At the r²SCAN level, FeB-type titanium monosilicide shows a cell volume (8 atoms) of 117.9 Å³.
According to DFT-LDA, Ga4TeSe2S in P3m1 has a unit cell volume of 194.3 Å³, a number of formula units Z of 1 and a volume per atom of 24.29 Å³.
At the GGA-PBEsol level, TaNbGaB in Cm shows a unit cell volume of 236.0 Å³ and a number of formula units Z of 4.
According to PET-OMat-S (machine-learned potential), AgNi$_{2}$AlO$_{4}$ in I-42m has a unit cell volume (Z = 2) of 196.8 Å³.